Calculated properties

1. 1T-MnO2 in P-3m1: r2SCAN+rVV10 crystallographic density Dx 4.64 g cm⁻³, decomposition energy (negative if stable) 91 meV atom⁻¹, cohesive energy Ec 5.04 eV atom⁻¹; vs experiment: MnO2 (phase not stated): cohesive energy = 4.5 eV per atom; MnO2 (pyrolusite (beta, rutile type), P42/mnm): density = 5 g/cm³ (approximate value)
2. LiGaO2 in P4/mmm: PBE total magnetic moment per atom 0.0 μ_B/atom
3. cubic aluminium phosphide, -0.8% biaxial strain in the (110) plane: PBEsol minimum optical phonon frequency ω_min at the Γ point (imaginary modes negative) 438.5 cm⁻¹, lattice thermal conductivity at room temperature, averaged over x, y and z 85.06 W/m-K, isotopically pure lattice thermal conductivity κ_pure at room temperature, averaged over x, y and z 85.06 W/m-K; vs experiment: unstrained AlP (F-43m): thermal conductivity = 0.9 W/(cm K) (300 K)
4. KTl2ScF6 in Fm-3m: HSE06 calculated VBM–CBM gap 6.0 eV
5. TaMo3 in Fm-3m: PBEsol longitudinal acoustic velocity (polycrystalline average) 5.838 km/s, vt (polycrystal) 3.064 km/s, Debye temperature from elastic constants 406.4 K
6. Ag deposited on Pd(100) at 355 K and 15 ML/s: PBE Ea for step descent 0.468 eV
7. BaSbO2Cl in Cmcm: r2SCAN crystallographic density Dx 5.15 g cm⁻³, decomposition energy (negative if stable) -57 meV atom⁻¹, cohesive energy Ec 4.64 eV atom⁻¹
8. CsGaI4 in I-4: r2SCAN ε∞ (r2SCAN) 3.72